monoclinic Cu2HgIn2S5 (Cm, No. 8) by r2SCANh => net magnetic moment 0.00 μB per formula unit
cubic FeCoNi2 (F-43m, No. 216) by GGA-PBE => net magnetic moment 5.48 μB per formula unit
NaSr2Cu3As3 (P-62m) by r2SCAN+rVV10 => net magnetic moment 0.00 μB per formula unit
tetragonal HfZrRuTe (P4/nmm, No. 129) by r²SCAN => net magnetic moment 0.00 μB per formula unit
tetragonal FeCo4Ni4 (I4/mmm, No. 139) by r²SCAN => net magnetic moment 12.86 μB per formula unit
orthorhombic NiBe (Cmcm, No. 63) by r²SCAN => net magnetic moment 0.00 μB per formula unit
hexagonal WRe3B5 (P63mc, No. 186) by GGA-PBE => net magnetic moment 0.00 μB per formula unit
orthorhombic ScHf3Si4 (Pmm2, No. 25) by r2SCAN+rVV10 => net magnetic moment 0.00 μB per formula unit
CaFeSi2O6 (C2/c) by MS2 => net magnetic moment 0.00 μB per formula unit
orthorhombic Ba2CoTaSe6 (Pnnm, No. 58) by r2SCAN+rVV10 => net magnetic moment 0.00 μB per formula unit
tetragonal Tl2Zn3Ga4S12 (I-4, No. 82) by r2SCAN+rVV10 => net magnetic moment 0.00 μB per formula unit
Ti4Ni2O (Fd-3m) by revPBE (remark: in its own antiferromagnetic order) => net magnetic moment 0.00 μB per formula unit